{"compound": "Mn2GeCl6", "space_group": "C2/m", "method": "r2SCAN+rVV10", "mean bond length between the Cl site and its 3 nearest neighbours [Å]": 2.579}